{"formula": "MgPb4SSe4", "sg": "I4/m", "case": "(001) in-plane biaxial strain of +1%, no out-of-plane cell relaxation", "xc": "HSE06", "electron effective mass [electron masses]": 0.21}
{"formula": "Rb3NaIrO4", "sg": "C2/c", "xc": "HSE06", "theoretical least direct gap [eV]": 2.54}
{"formula": "ZnCrF5 (110) surface", "sg": "C2/c", "xc": "r2SCAN+U", "remark": "perhaps lowered by a distortion", "surface energy [J/m²]": 0.53}
{"formula": "C11H19NO4", "sg": "P1", "xc": "r2SCAN+rVV10 shifted to the HSE06 gap", "refractive index at long wavelengths": 1.58, "electronic permittivity": 2.48, "refractive index at 589 nm": 1.59, "birefringence at long wavelengths": 0.091, "birefringence at 589 nm": 0.096, "Abbe number": 64}
{"formula": "Ca3Y3MgTe8", "sg": "R-3m", "xc": "r2SCAN+rVV10", "absorption of a small sphere in water (400 to 700 nm) [μm²/μm³]": 2.2, "absorption of a small sphere in water (700 to 1350 nm) [μm²/μm³]": 1.8}
{"formula": "Sc4AsSb3", "sg": "Cmmm", "xc": "r2SCAN", "lattice constant a [Å]": 8.198, "lattice constant b [Å]": 11.57, "lattice constant c [Å]": 4.078, "density [g/cm³]": 5.325, "mean distance to the nearest neighbour [Å]": 2.849}
{"formula": "AuSn on AlN(000-1)", "xc": "r2SCAN with HSE06 band edges", "remark": "this method failed its lab check", "electron barrier [eV]": 3.21, "hole barrier [eV]": 2.40}
{"formula": "zinc-blende ZnTe(110)/cubic YN(100) stack", "xc": "r2SCAN+rVV10 with HSE06 band edges", "valence offset (film less substrate) [eV]": 0.0733, "conduction offset (film less substrate) [eV]": 1.04}
{"formula": "C6H9ClCuN2O4", "sg": "P-1", "xc": "HSE06", "theoretical band gap [eV]": 3.74}
{"formula": "Au2GeSe3", "sg": "Cc", "xc": "r2SCAN", "formation energy [eV per atom]": -0.14}
{"formula": "La3Ta2N5Se2", "sg": "I4/mmm", "case": "valence-band holes", "xc": "r2SCAN with spin–orbit coupling", "remark": "The undoped crystal's own electrons and holes change the coefficient by 10 μV/K or more up to 10¹⁹ per cm³ at 600 K and up to 10²⁰ at 900 K, and the second set's often at heavier doping and lower temperature too. Those values, of which some even have their sign reversed, hang on the gap, and on giving electrons and holes the same relaxation time. r2SCAN usually makes a gap too narrow. HSE06 gives these bands a gap of 0.72 eV", "Seebeck coefficient at 600 K (doping 1e+18 per cm³) [μV/K]": -13, "Seebeck coefficient at 600 K (doping 1e+19 per cm³) [μV/K]": 304, "Seebeck coefficient at 600 K (doping 1e+20 per cm³) [μV/K]": 172, "Seebeck coefficient at 600 K (doping 1e+21 per cm³) [μV/K]": 86}
{"formula": "Ag3TaSSe3", "sg": "R3m", "xc": "rev-vdW-DF2", "lowest optical phonon at the zone centre (negative if imaginary) [cm⁻¹]": 31.58}